Calculated properties

r²SCAN+rVV10 predicts that Fe(111) [Im-3m] on an InSe(0001) [P63/mmc] substrate (remark: this method failed a lab check: work of separation) has a work of separation of 1.15 J/m².
r²SCAN+rVV10 predicts that PdHg(110) [P4/mmm] on a NbTe4(100) [P4/mcc] substrate has a work of separation of 1.00 J/m², a shortest distance across of 2.70 Å and a contact potential of -0.42 eV.
r²SCAN+rVV10 predicts that C2/c LuNbO4(010) on R-3m GeSb2Te4(0001) has a work of separation of 0.318 J/m², a shortest distance across of 3.22 Å and an interface dipole of 0.211 eV.
r²SCAN+rVV10 gives Nb3Si(100) [P42/n] on an AlGaN2(100) [Pmc21] [wurtzite (11-20)] substrate (remark: this method failed a lab check: work of separation) a work of separation of 3.10 J/m².
r²SCAN+rVV10 predicts that Cu3Au(111) in contact with NaTaO3(120) (remark: this method failed a lab check: a work of adhesion's change between two substrates) has a work of separation of 0.53 J/m², a work of adhesion (at most twice the metal's surface energy) of 0.53 J/m² and a contact angle of 132 degrees.
r²SCAN+rVV10 gives TbAs(100) [Fm-3m] on a Cu3Sn(001) [Pmmn] substrate a work of separation of 1.37 J/m², a shortest distance across of 2.41 Å and a contact potential of -0.638 eV.
r²SCAN+rVV10 predicts that GaSb(110) [F-43m] on a CaB2O4(001) [Pbcn] substrate has a work of separation of 0.330 J/m², a shortest distance across of 1.99 Å and an interface dipole of 1.33 eV.
r²SCAN+rVV10 gives HgCdO2(11-1) [C2/m] on a SrNb2O6(011) [P21/c] substrate a work of separation of 0.76 J/m², a shortest distance across of 2.12 Å and an interface dipole of 0.31 eV.
r²SCAN+rVV10 predicts that Ga(010) in contact with Ta2O5(100) (remark: this method failed a lab check: a work of adhesion's change between two substrates) has a work of separation of 0.69 J/m², a work of adhesion (at most twice the metal's surface energy) of 0.69 J/m² and a contact angle of 119 degrees.
r²SCAN+rVV10 predicts that Immm Rb2PtS2(001) on R-3c Al2O3(11-23), fit 2 has a work of separation of 0.869 J/m², a shortest distance across of 2.48 Å and an interface dipole of -3.04 eV.
r²SCAN+rVV10 predicts that CaF2(110) [Fm-3m] on a Ca3WO6(001) [P21/c] substrate has a work of separation of 1.03 J/m², a shortest distance across of 2.21 Å and an interface dipole of -0.206 eV.
r²SCAN+rVV10 predicts that Ru2Si(001) [Pnma] on a Ti2AlC(0001) [P63/mmc] substrate has a work of separation of 5.01 J/m², a shortest distance across of 2.42 Å and a contact potential of -0.12 eV.
r²SCAN+rVV10 gives La2SiO5(100) [P21/c] on a Ba3SiO5(001) [I4/mcm] substrate a work of separation of 1.30 J/m², a shortest distance across of 2.19 Å and an interface dipole of 1.29 eV.
r²SCAN+rVV10 gives WB(001) [I41/amd] on a Ta2AlC(0001) [P63/mmc] substrate a work of separation of 6.04 J/m², a shortest distance across of 2.24 Å and a contact potential of -0.458 eV.
r²SCAN+rVV10 gives NbRuSb(110) [F-43m] on a MnS(100) [Fm-3m] substrate a work of separation of 1.40 J/m², a shortest distance across of 2.52 Å and an interface dipole of 0.306 eV.
r²SCAN+rVV10 predicts that CuAl(11-2) [C2/m] on a W(110) [Im-3m] substrate has a work of separation of 4.16 J/m², a shortest distance across of 2.44 Å and a contact potential of -0.600 eV.